Calculated properties

- Sr2PtH4 (I4/mmm, no. 139), (001)-plane biaxial strain: +2%: r²SCAN lowest optical phonon at the zone centre (negative if imaginary) 78.30 cm⁻¹
- magnesium telluride (P4_2/mnm, no. 136): r²SCAN lowest optical phonon at the zone centre (negative if imaginary) 15.15 cm⁻¹, mean lattice thermal conductivity at 300 K 5.709 W/(m K), lattice thermal conductivity across the c axis at 300 K 5.202 W/(m K), lattice thermal conductivity along the c axis at 300 K 6.723 W/(m K), mean lattice thermal conductivity at 300 K with a single isotope of each element 5.889 W/(m K)
- Zn6STe5 (C222, no. 21): PET-OMAD-S (machine-learned potential) lowest optical phonon at the zone centre (negative if imaginary) 51.07 cm⁻¹, mean lattice thermal conductivity at 300 K 8.461 W/(m K), mean lattice thermal conductivity at 300 K with a single isotope of each element 8.708 W/(m K)
- Zn2STe (P3m1, no. 156): Stillinger-Weber (force field) lowest optical phonon at the zone centre (negative if imaginary) 34.99 cm⁻¹
- cubic spinel cadmium indate, uniaxial strain ε = -0.5% along [001]: HSE06 lowest optical phonon at the zone centre (negative if imaginary) 89.03 cm⁻¹
- CaAl2C2 (P-3m1, no. 164), under 8 GPa: PBEsol lowest optical phonon at the zone centre (negative if imaginary) 225.0 cm⁻¹, mean lattice thermal conductivity at 300 K 37.77 W/(m K), lattice thermal conductivity across the c axis at 300 K 43.46 W/(m K), lattice thermal conductivity along the c axis at 300 K 26.41 W/(m K), mean lattice thermal conductivity at 300 K with a single isotope of each element 38.95 W/(m K)
- HgMg3Te4 (Amm2, no. 38), uniaxial strain ε = -2% along [001]: PBEsol lowest optical phonon at the zone centre (negative if imaginary) 23.61 cm⁻¹
- BaPbCdO2Cl2 (Cm, no. 8), using the SrPbCdO2Cl2 cell parameters: r²SCAN lowest optical phonon at the zone centre (negative if imaginary) 61.39 cm⁻¹, mean electronic relative permittivity 4.045, long-wavelength refractive index (mean over directions) 2.011
- GaAl3As3Sb (P3m1, no. 156), (0001)-plane biaxial strain: +2.4%: PET-MAD-S 1.6 (machine-learned potential) lowest optical phonon at the zone centre (negative if imaginary) 48.16 cm⁻¹
- argutite (germanium dioxide): MACE-MPA-0 (machine-learned potential) lowest optical phonon at the zone centre (negative if imaginary) 159.7 cm⁻¹
- indium bismuthide (P4/nmm, no. 129): optB88-vdW lowest optical phonon at the zone centre (negative if imaginary) 37.07 cm⁻¹
- NbRu5 (Cmmm, no. 65), using the NbNi5 cell parameters: PBEsol lowest optical phonon at the zone centre (negative if imaginary) 213.8 cm⁻¹
- Ti3Ru4Ta (Pmmm, no. 47): PBEsol lowest optical phonon at the zone centre (negative if imaginary) 102.6 cm⁻¹, electron-phonon coupling constant λ 0.248, electrons' mean free path at 300 K 19.21 nm
- Zn4SSe2Te (I-42m, no. 121), uniaxial strain ε = -2% along [001]: r²SCAN lowest optical phonon at the zone centre (negative if imaginary) 70.56 cm⁻¹, mean electronic relative permittivity 6.590, long-wavelength refractive index (mean over directions) 2.567
- V5Pd (P4/mmm), on the lattice of Ti5Pd: r²SCAN lowest optical phonon at the zone centre (negative if imaginary) -49.88 cm⁻¹
- ZrGaAl2 (I4/mmm): PET-OMAD-S (machine-learned potential) lowest optical phonon at the zone centre (negative if imaginary) 86.94 cm⁻¹
- Mg2ZnSe2Te (I-4m2, no. 119), using the Cd2ZnSe2Te cell parameters: PBEsol lowest optical phonon at the zone centre (negative if imaginary) 50.25 cm⁻¹
- Ta2P3 (P-6m2, no. 187): PBEsol lowest optical phonon at the zone centre (negative if imaginary) 108.0 cm⁻¹, resistivity from phonons at 300 K (in the basal plane) 48.77 μΩ cm, resistivity from phonons at 300 K (along c) 64.91 μΩ cm, electron-phonon coupling constant λ 0.448, electrons' mean free path at 300 K 4.223 nm
- Mg2Zn3Se4Te (Imm2, no. 44): PBEsol lowest optical phonon at the zone centre (negative if imaginary) 41.11 cm⁻¹
- AlB3As4 (R3m), at 5 GPa: PET-MAD-S 1.6 (machine-learned potential) lowest optical phonon at the zone centre (negative if imaginary) 71.29 cm⁻¹
- Cd2Zn2S3Te (P3m1): PBEsol lowest optical phonon at the zone centre (negative if imaginary) 26.29 cm⁻¹
- Mg2Sn4S5Se (Pmm2, no. 25): MACE-MPA-0 (machine-learned potential) lowest optical phonon at the zone centre (negative if imaginary) -98.93 cm⁻¹
- Ag2CdGeS2Se2 (Fmm2, no. 42): PBEsol lowest optical phonon at the zone centre (negative if imaginary) 27.71 cm⁻¹
- Sc2NiSb (Amm2, no. 38), using the Sc2NiAs cell parameters: PBEsol lowest optical phonon at the zone centre (negative if imaginary) 109.5 cm⁻¹